First-principles data

Mo (Pm-3n) / HSE06 / calculated band-gap energy: 0.0 eV [experiment: Mo (Im-3m): band gap 0 eV (a metal, no gap)]
Hf3TiPt4 (Pm) / r2SCAN / volume: 18 Å³/atom
NaCdAlF6 (P6_322) / r2SCAN+rVV10 / bulk modulus B: 86 GPa
Na3NpTi2S6 (C2/m) / r2SCAN / bandgap calculated with spin–orbit coupling (SOC): 0.00 eV